Simulation summary

Crystal  Space group  System  Method  Remark  Result
In2GaBi  P4/mmm  -  r2SCAN+rVV10  -  In-site Vzz -0.88 ×10²¹ V/m²; electric field gradient asymmetry η at the indium nucleus 0.00; magnitude of e²qQ/h at the In site 16.5 MHz; In NQR frequency ν_NQR (highest line) 2.75 MHz; Ga-site Vzz -0.41 ×10²¹ V/m²; electric field gradient asymmetry η at the gallium nucleus 0.00
Sr-Pd-In compound Sr₈Pd₂In  C2/m  -  DFT (r2SCAN)  -  partial DOS of Sr 4d states at EF per eV and Sr atom 0.70; partial DOS of Pd 4d states at EF per eV and Pd atom 0.082; partial DOS of In 5s states at EF per eV and In atom 0.030; partial DOS of In 5p states at EF per eV and In atom 1.30
Ba₂Ni₃CuSi₂ (barium nickel copper silicide)  P3m1  -  DFT (r2SCAN)  -  Ba 5p orbital occupancy per atom 6.0; centroid of the occupied Ba 5p PDOS (EF = 0) -13.94 eV; Ni 3d orbital occupancy per atom 9.0; centroid of the occupied Ni 3d PDOS (EF = 0) -1.87 eV; Cu 3d orbital occupancy per atom 9.7; centroid of the occupied Cu 3d PDOS (EF = 0) -3.54 eV
Sr-Ir compound Sr₂Ir  Fm-3m  (1 1 0) facet, a half layer of Sr₂Ir termination above Sr₂Ir  DFT (r2SCAN)  -  work function 2.48 eV
CS₂  P4₂/mnm  -  HLE16  doubtful  electron effective mass m* 2.60 m₀
BaCeTcN₄ (barium cerium technetium nitride)  P2₁/m  -  DFT (r2SCAN)  -  b-axis hole effective mass 7.2 m₀; m* of holes at 13° from the a-axis 18 m₀
LiSr₂AgO₄ (lithium strontium silver oxide)  P4/mmm  -  HSEsol  -  softest optical mode frequency at q = 0 (negative if unstable) 104.0 1/cm
BiInIrO₆ (bismuth indium iridium oxide)  P-31c  at a temperature of 600 K  DFT (r2SCAN)  -  a-axis lattice thermal conductivity 1.2 W/mK; lattice contribution to the b-axis thermal conductivity 1.2 W/mK; lattice thermal conductivity κl in the c direction 1.2 W/mK
ordered Mg₀.₂₅Zn₀.₇₅O  Pm-3m  -  DFT (r2SCAN)  -  net magnetic moment μ 0.00 μB per atom
AgGaGeS₄  I-4  antisite Ag on the Ga sublattice  r2SCAN with HSE06 band edges  -  Franck-Condon shift dFC for capture of a hole by a center of charge -2 0.17 eV; FWHM at 300 K of the luminescence from hole capture by a centre of charge -2 0.22 eV
anhydrite (CaSO₄)  -  substitutional C on the O site, site (0, 0.2, 0.58), multiplicity 8, Wyckoff letter f  r2SCAN with HSE06 band edges  -  double donor level (2+/+) above Ev 1.53 eV; double donor level (2+/+) below Ec 6.56 eV; donor level (+/0) above Ev 3.00 eV; donor ionization energy (+/0) 5.09 eV; double acceptor level (-/2-) above Ev 5.73 eV; double acceptor level (-/2-) below Ec 2.36 eV
ordered Ti₀.₅Zr₀.₅B  Amm2  keeping the TiTaB₂ lattice  DFT (r2SCAN)  -  resistivity ρ at 300 K 19.4 uOhm cm
Cs₂LiAgCl₄ (cesium lithium silver chloride)  P4mm  -  r2SCAN+rVV10  -  shortest Li–Cl bond length 2.32 angstrom; shortest Ag–Cl bond length 2.50 angstrom; shortest Cs–Cl bond length 3.37 angstrom
Nb  -  -  SCAN  -  second-order elastic constant C33 248 GPa
MnPd2Au  P4/mmm  -  r2SCAN+SOC  -  orbital moment per Au atom (M ∥ c) 0.015 μB
CuHg₂AlTe₄ (copper mercury aluminum telluride)  Pmn2₁  Al vacancy defect  r2SCAN+rVV10 with HSE06 band edges  further charges may be stable  transition level (+/-) above Ev 0.14 eV; transition level (+/-) below Ec 0.87 eV; double acceptor level (-/2-) above Ev 0.23 eV; double acceptor level (-/2-) below Ec 0.78 eV; triple acceptor level (2-/3-) above Ev 0.46 eV; triple acceptor level (2-/3-) below Ec 0.56 eV